Calculated properties

## PbBeF4 (lead fluoroberyllate) [Pnma, no. 62]
r2SCAN+rVV10 results
cell volume V: 325.9 Å³
number of atoms in the cell: 24

## BaAsO3 [Fm-3m, no. 225]
r2SCAN results
cell volume V (Z = 8): 522.7 Å³